Simulation summary

Ca$_2$Hf$_3$Ir$_4$Zr (space group C222) / GGA-PBEsol / volume of the conventional unit cell (20 atoms): 432.5 Å³
O$_2$Sb$_3$Ti$_4$ (space group P4/mmm) / r²SCAN / cell volume V: 178.2 Å³ / number of atoms in the cell: 9
Ni$_4$Pt$_2$Si$_3$ (space group Amm2) / GGA-PBE / unit cell volume: 229.8 Å³ / number of atoms in the cell: 18
NbRh$_9$Ta$_2$ (space group P$\bar{3}$m1) / r2SCAN+rVV10 / conventional cell volume: 171.6 Å³ / number of formula units Z: 1